Q: What does DFT (r2SCAN) give for SnPtO$_4$ [P2/m]?
A: The softest optical mode frequency at q = 0 (negative if unstable) is 65.52 cm⁻¹, the average linear thermal expansion coefficient at 300 K is 5.662 ×10⁻⁶ K⁻¹, the Grüneisen coefficient at a temperature of 300 K is 1.363, the C$_p$ at 300 K is 108.78 J/(mol K) and the entropy (298.15 K) is 104.58 J/(mol K).